Computed values

1. Cs-Rb-Zn-Sn compound Cs$_3$RbZn$_2$Sn$_2$ [Pm]: r2SCAN meta-GGA unit cell volume 343.8 Å³, number of formula units Z 1
2. Nd2LuGa5O12 [I41/acd]: r2SCAN meta-GGA unit cell volume 1920 Å³, number of atoms in the cell 160